Calculated properties

| compound | space group | system | functional | hole mass (harmonic mean over directions) [m_e] | median energy of the optical transitions [eV] |
|---|---|---|---|---|---|
| Mg$_5$HgS$_4$Se$_2$ | P3m1, #156 | biaxially strained by -4.5% in the (11$\bar{2}$0) plane | LAK | 0.619 | 7.224 |